* SrCaPdO3 [Imm2, #44]: r2SCAN+rVV10 calculated density 5.61 g/cm^3, energy relative to the most stable decomposition products 39 meV/atom, cohesive energy 5.21 eV atom⁻¹
* KIr2Ge2 [I4/mmm, #139]: DFT-r2SCAN calculated density 9.60 g/cm^3, energy relative to the most stable decomposition products 2 meV/atom, cohesive energy 4.92 eV atom⁻¹, Fermi-level density of states 0.41 per eV per atom